Calculated properties

r2SCAN+U predicts that KNi2(SeO4)2(OH)·H2O (Cm, monoclinic) has a volume of the unit cell (36 atoms) of 404.6 Å³.

r2SCAN meta-GGA gives Ba2Ag2CoO2Se2 (I4/mmm) a volume of the unit cell of 360.9 Å³ and a number of formula units Z of 2.